First-principles data

compound  symmetry  system  method  result
Cr2 Mn1 Mo3 V6  Cmmm, no. 65  -  HSE06  density of electronic states g(E) within roughly 0.4 eV on either side of the Fermi level 0.586 states/eV per atom; ω_max(Γ) of the simulation cell 355.4 cm-1; enthalpy of mixing ΔH_mix from the P4/mmm end members V2MoCr and V2MoMn -5.292 meV per atom
Al1 Au1  P-3m1, no. 164  periodic 2/2 multilayer  HSE06  density of electronic states g(E) within roughly 0.4 eV on either side of the Fermi level 0.279 states/eV per atom